Calculated properties

[PBEsol] orthorhombic ordered ScSi0.5Ge0.5 (space group Amm2): enthalpy of formation = -0.9 eV per atom
[r²SCAN] trigonal As2Li2Zr (space group P-3m1): enthalpy of formation = -1.0 eV per atom
[WC] tetragonal Hf2NiTi (space group P4mm) (remark: doubtful: it includes the strain energy of another functional's geometry): enthalpy of formation = -0.2 eV per atom
[PET-OMat-S (machine-learned potential)] tetragonal AgAl2NiRu (space group I4mm): enthalpy of formation = -0.4 eV per atom
[LDA] rhombohedral CGe2Si7 (space group R3m): enthalpy of formation = 0.2 eV per atom
[r²SCAN+rVV10] monoclinic CoGa2Te6V (space group P2/m): enthalpy of formation = -0.3 eV per atom
[PBE] tetragonal Eu2Ge2OS6Zn (space group P-421m): enthalpy of formation = -1.2 eV per atom
[r²SCAN+rVV10] monoclinic Rh2Se6Tl2U (space group C2/m): enthalpy of formation = -0.8 eV per atom
[r²SCAN] orthorhombic IrMn2Mo (space group Imm2): enthalpy of formation = -0.2 eV per atom
[r²SCAN] hexagonal Au2In3PdY3 (space group P-62m): enthalpy of formation = -0.9 eV per atom
[r²SCAN] tetragonal CoCuNSr2 (space group P4/mmm): enthalpy of formation = -0.3 eV per atom
[MACE-MPA-0 (machine-learned potential)] cubic Au7Si (space group Fm-3m): enthalpy of formation = 0.1 eV per atom
[HSE06] cubic Li7Zn (space group Fm-3m) (remark: doubtful: it includes the strain energy of another functional's geometry): enthalpy of formation = 0.0 eV per atom
[r²SCAN+U] monoclinic CaO12P4V (space group C2/c): enthalpy of formation = -2.6 eV per atom
[r²SCAN+rVV10] orthorhombic C9H8S3 (space group P212121): enthalpy of formation = 0.0 eV per atom
[r²SCAN+D3(BJ)] rhombohedral AgMgPdSr (space group R3m): enthalpy of formation = -0.4 eV per atom